InCsTe (Cmcm)
functional: r²SCAN
volume of the conventional unit cell: 516.6 Å³
number of atoms in the cell: 12

In5PAsSb3 (Imm2)
functional: PBEsol
unit cell volume: 626.6 Å³
number of formula units Z: 2